First-principles data

At the DFT (LDA) level, L12 YAl3 shows a total magnetic moment of 0.00 μB per formula unit.